| compound | space group | system | functional | remark | result |
|---|---|---|---|---|---|
| Ti4Mo (001) | P2_1/m, monoclinic | 8.0 Å thick film | PBEsol | - | near-Fermi-level density of states (DOS, window half-width ≈ 0.2 eV) 1.788 states/eV per atom |
| Sr3AtO7 | Cm, monoclinic | - | HSE06 | - | calculated band-gap energy 2.12 eV |
| Ti3Ir3SiGe2 | P-62m, hexagonal | - | PBEsol+DMFT | - | largest lasting magnetic moment of any d shell in the paramagnetic regime 0.173 μ_B; max. instantaneous d moment 1.609 μ_B; m*/m_band 1.149 |
| MoRh2 (100) | Pnma, orthorhombic | 4.7 Å thick film | r²SCAN | - | average distance from each atom to its closest neighbor 2.586 Å; vertical distance between the film's topmost and bottommost nuclei 3.034 Å; shortest interatomic contact 2.550 Å |
| C8N18O9Si65 glass (mass density 2.671 g cm⁻³) | - | - | r²SCAN+rVV10 | a learned potential made the glass | κ_min (Cahill-Pohl, 300 K) 1.3 W/(m K); Cahill–Pohl κ_min(T → ∞) 1.7 W/(m K); longitudinal sound speed cL 8.49 km/s; vT 4.98 km/s |
| ZrPS | P4/nmm, tetragonal | - | r²SCAN | - | λ_dip (reflectance) 470 nm; dip reflectivity R_dip 37 % |
| La2CuAg3Sn4 | P-4m2 | 119Sn Mössbauer spectrum | r²SCAN | - | ⟨δ⟩ relative to CaSnO3 or SnO2 1.93 mm/s |
| C3H3InO6 | P63 | - | r²SCAN+rVV10 | - | convex hull distance ΔE_hull 130 meV per atom; cohesive energy Ec 4.95 eV atom⁻¹; density 2.72 g/cc |